Formula	Space group	Theory	Remark	Result
ordered Ge0.25Si0.75C	R3m	SCAN	doubtful: it includes the strain energy of another functional's geometry	formation enthalpy 0.6 eV atom⁻¹
ordered SrZr0.5Ti0.5O3	I4/m	DFT-r2SCAN	-	theoretical largest Eg near the Fermi energy 3.103 eV; theoretical electronic gap between occupied and empty levels 3.103 eV